Rb3Mn2Fe2S6 (rubidium manganese iron sulfide) in C2/m, No. 12 by DFT-r2SCAN → total magnetic moment 0.00 μB/formula unit